Computed values

MgSn3Te4 (space group P4/mmm)
functional: r2SCAN+rVV10
remark: may be too low, without LO-TO splitting
maximum phonon frequency: 213 cm-1

Pu₂K₃O₇ (space group #36)
functional: r2SCAN+U
E_hull: 50 meV atom⁻¹
calculated density: 5.99 g/cm^3

CsYMgI6 (space group P312)
functional: r2SCAN+rVV10
electron DOS mass mde: 3.2 m₀
conduction-band effective DOS at 300 K: 1.4e+20 cm⁻³
E_CB2 − E_CB1: 0.22 eV
hole effective mass: 2.4 m₀
density of states effective mass of holes: 5.4 m₀
effective density of states in the valence band at 300 K: 3.1e+20 cm⁻³

VLiNa₂O₄ (space group #31)
functional: r2SCAN shifted to the HSE06 gap
direct absorption edge (α = 1 μm⁻¹): 5.73 eV
calculated E_onset − Eg: 0.07 eV
direct absorption edge (α = 10 μm⁻¹): 5.78 eV
α at 589 nm (direct transitions only): 0.00 per μm
ideal solar cell efficiency η (thickness L = 0.5 μm, direct absorption): 0.0 %

Nb7Ta (space group I4/mmm)
functional: PBEsol
lowest zone-center optical phonon frequency (negative if imaginary): 100.1 cm-1
ρab (phonon-limited, 300 K): 18.73 μΩ-cm
phonon-induced electrical resistivity in the c direction at 300 K: 20.14 μΩ-cm
electron-phonon coupling parameter: 1.288
electron mean free path at 300 K: 2.511 nm

Zr₂La₂O₅S₂ (space group #139)
functional: r²SCAN
pressure coefficient of the band gap dE_g/dP: -16.0 meV/GPa
calculated derivative of the band gap with respect to ln V: 2.05 eV
calculated derivative of the smallest direct gap with respect to ln V: 2.03 eV
B: 128 GPa

InAu₂CuO₆ (space group #15)
functional: r2SCAN+U+rVV10
absolute value of the nuclear quadrupole coupling constant of indium: 362 MHz
highest In NQR frequency: 60.0 MHz

MnS₂C₂N₂ (space group #12)
functional: r2SCAN+rVV10
Vzz(Mn): -10.4 ×10²¹ V/m²
EFG asymmetry parameter η at the Mn site: 0.01
absolute value of the nuclear quadrupole coupling constant of manganese: 82.9 MHz
highest Mn NQR frequency: 24.9 MHz
Vzz(C): -3.22 ×10²¹ V/m²
EFG asymmetry parameter η at the C site: 0.00

AlZnLiTeO₆ (space group #33)
functional: r²SCAN
calculated density: 5.28 g/cm^3
decomposition energy (negative if stable): 62 meV atom⁻¹
cohesive energy Ec: 4.53 eV atom⁻¹

MoBiO₃ (space group #14)
functional: r2SCAN+rVV10
average volume per atom: 14.8 Å3/atom

Ba2Rh2In (space group C2/c)
functional: r²SCAN
average volume per atom: 26.9 Å3/atom

rhodium(111)/zinc gallate (001)
functional: r2SCAN+rVV10
metal–substrate distance: 1.74 Å